BaMn2SbP in I4mm was studied in r2SCAN, where its unit cell volume equals 245.6 Å³ and its number of formula units Z equals 2.
TaWMo4Al2 in R-3m was studied in PBEsol, where its unit cell volume (hexagonal axes, Z = 3) equals 370.0 Å³.
Within MACE-MPA-0 (machine-learned potential), Ga5AlB2N8 in P3m1 is found to have a unit cell volume of 161.2 Å³ and a number of formula units Z of 1.
CsBaCrF6 in P63mc was studied in r2SCAN+U, where its unit cell volume (Z = 2) equals 293.2 Å³.
Al4GeAs2Se in I-4 was studied in r2SCAN, where its unit cell volume (16 atoms) equals 372.6 Å³.
Within MACE-MPA-0 (machine-learned potential), Si5Se6 in C2/m is found to have a unit cell volume of 471.8 Å³ and a number of atoms in the cell of 22.
Within r2SCAN, Pb7S3SeTe3 in R3m is found to have a unit cell volume (hexagonal axes, 42 atoms) of 1275 Å³.
antifluorite Li2O was studied in PBE, where its unit cell volume (Z = 4) equals 99.69 Å³.
α-PbO2-type TiO2 was studied in PBEsol, where its unit cell volume (12 atoms) equals 121.9 Å³.
SnGe4Si7 in Cm was studied in LDA, where its unit cell volume equals 520.8 Å³ and its number of atoms in the cell equals 24.
Within r2SCAN, BaRhPO6 in P-31c is found to have a unit cell volume (Z = 2) of 242.3 Å³ and a volume per atom of 13.46 Å³.
Within PET-MAD-S 1.6 (machine-learned potential), Ca4TeSF4 in Cmmm is found to have a unit cell volume (20 atoms) of 364.4 Å³.